First-principles data

M-type LuTaO$_{4}$ [C2/c], self-localized hole / r2SCAN / E$_{ST}$ 0.37 eV / level energy relative to the VBM (E − E$_{VBM}$) 1.35 eV / energy cost of the lattice distortion 0.98 eV / migration barrier 0.14 eV
wurtzite BeTe [P6$_{3}$mc], self-trapped electron polaron / r2SCAN (remark: no self-trapped carrier was found) / E$_{ST}$ 0.00 eV
α-AgSbS2 [C2/c], self-trapped electron / r2SCAN (remark: no self-trapped carrier was found) / E$_{ST}$ 0.00 eV
SrCa2Te3 [Immm], self-trapped hole / r2SCAN+rVV10 (remark: no self-trapped carrier was found) / E$_{ST}$ 0.00 eV
hexagonal Mg$_{3}$BN$_{3}$ [P6$_{3}$/mmc], self-localized hole / r2SCAN / E$_{ST}$ 0.23 eV / level energy relative to the VBM (E − E$_{VBM}$) 0.84 eV / energy cost of the lattice distortion 0.61 eV
Cu3PSe2S2 [Pmn21], self-trapped hole / r2SCAN (remark: no self-trapped carrier was found) / E$_{ST}$ 0.00 eV
monoclinic Tl$_{2}$HfSe$_{3}$ (thallium hafnium selenide) [P2$_{1}$/m], self-localized hole / r2SCAN+rVV10 (remark: no self-trapped carrier was found) / E$_{ST}$ 0.00 eV
tetragonal Ba$_{4}$TiSb$_{4}$ (barium titanium antimonide) [P4$_{2}$/nmc], self-trapped electron polaron / r2SCAN+rVV10 (remark: no self-trapped carrier was found) / E$_{ST}$ 0.00 eV
Cd4Te3S [Pmn21], self-trapped hole / r2SCAN+rVV10 (remark: no self-trapped carrier was found) / E$_{ST}$ 0.00 eV
cubic BiRhS (bismuth rhodium sulfide) [P2$_{1}$3], self-localized hole / r2SCAN (remark: no self-trapped carrier was found) / E$_{ST}$ 0.00 eV
orthorhombic Cd$_{2}$ZnSe$_{3}$ (cadmium zinc selenide) [Imm2], self-trapped electron polaron / r2SCAN+rVV10 (remark: no self-trapped carrier was found) / E$_{ST}$ 0.00 eV
triclinic C$_{7}$H$_{14}$ClN$_{10}$NdO$_{6}$ [P-1], self-trapped electron polaron / r2SCAN+rVV10 / E$_{ST}$ 1.44 eV / level depth from the CBM (E$_{CBM}$ − E) 3.13 eV / energy cost of the lattice distortion 1.69 eV
trigonal In$_{2}$TeO$_{6}$ [P321], self-trapped electron polaron / r2SCAN (remark: no self-trapped carrier was found) / E$_{ST}$ 0.00 eV
orthorhombic GaAlN$_{2}$ (gallium aluminum nitride) [Pmc2$_{1}$], self-trapped electron polaron / r2SCAN (remark: no self-trapped carrier was found) / E$_{ST}$ 0.00 eV
rhombohedral TiS$_{2}$ (titanium sulfide) [R-3m], self-localized hole / r2SCAN+rVV10 (remark: no self-trapped carrier was found) / E$_{ST}$ 0.00 eV
orthorhombic C$_{6}$H$_{4}$Ag$_{2}$N$_{8}$ [Pna2$_{1}$], self-trapped electron polaron / r2SCAN+rVV10 (remark: the carrier may be free) / E$_{ST}$ 0.22 eV / level depth from the CBM (E$_{CBM}$ − E) 0.56 eV / energy cost of the lattice distortion 0.34 eV